r2SCAN meta-GGA predicts that orthorhombic Ga1 Ni1 Tm1 [Pnma, #62] has a ρ × λ (worst axis) of 27.0 ×10⁻¹⁶ Ω m².
r2SCAN meta-GGA gives hexagonal Au1 Ni2 Sn3 [P6<sub>3</sub>/mmc, #194] a DOS near E<sub>F</sub> (about ±0.4 eV) of 0.421 states/eV per atom.
r2SCAN+rVV10 predicts that monoclinic Cs1 O1 Rb2 [C2/c, #15] has a formation enthalpy of -0.82 eV/atom.
r2SCAN meta-GGA gives La2Cu2In [Cmmm] a formation enthalpy of -0.38 eV/atom.
AM05 gives MgZn2-type HfMn<sub>2</sub> a μ<sub>spin</sub>(Hf) of 0.00 μB and a μ<sub>spin</sub>(Mn) of 0.00 μB.
HSE06 hybrid DFT gives cubic Mg1 Zr3 [Pm-3m, #221] a DOS near E<sub>F</sub> (about ±0.2 eV) of 0.809 states/eV per atom.
MS0 predicts that rhombohedral Cd1 S2 Se2 Zn3 [R3m, #160] has a calculated E<sub>g</sub> (direct) of 1.262 eV.
r2SCAN meta-GGA predicts that monoclinic C1 Fe2 Ga2 La2 [C2/m, #12] has a minimum Fe–C interatomic distance of 1.82 angstrom, a minimum Fe–Ga interatomic distance of 2.46 angstrom and a minimum La–C interatomic distance of 2.77 angstrom.
HSE06 hybrid DFT gives trigonal Al1 As2 In2 N1 [P3m1, #156] a min. optical phonon freq. at Γ (imag. as negative) of 41.02 cm⁻¹.
HSE06 hybrid DFT predicts that orthorhombic Cd1 Mg1 O4 Sn2 [Cmmm, #65] has a DOS near E<sub>F</sub> (about ±0.2 eV) of 0.069 states/eV per atom.
DFT (PBEsol) predicts that the (0001) surface of Co [P6/mmm] (10.4 Å film) has a DOS near E<sub>F</sub> (about ±0.2 eV) of 0.857 states/eV per atom, a near-E<sub>F</sub> spin polarization of -59.51 % and a maximum atom-resolved spin moment of 1.997 μB.
r2SCAN meta-GGA predicts that tetragonal Ir1 La1 O1 P1 [P4/nmm, #129] has a minimum La–O interatomic distance of 2.36 angstrom and a minimum Ir–P interatomic distance of 2.37 angstrom.
r2SCAN meta-GGA gives monoclinic Pd1 Rh2 Sn4 [C2/m, #12] a compression modulus of 102 GPa.
r2SCAN+rVV10 predicts that cubic Bi1 Fe1 La3 [Pm-3m, #221] has a formation enthalpy of -0.42 eV/atom.
RPA+ on r2SCAN's orbitals predicts that Cl interstitial migration in tetragonal ZrO<sub>2</sub> (q=-1) (remark: The r2SCAN search in the smaller supercell gave a path whose top lies 0.7 eV above this path's highest saddle in that same cell; With this defect the whole of the smaller supercell can distort from the tetragonal structure, and fall in r2SCAN by 1.8 eV; The lowest form's or the saddle's largest moves, in the smaller cell and then in HSE06, add up to over 0.8 Å, so HSE06's value is less sure; this method missed its lab check) has an E<sub>mig</sub> (within the (0 0 1) plane) of 1.00 eV.
HSE06 hybrid DFT predicts that Cs3PuCl7 [Cm] has a calculated band gap of 2.26 eV.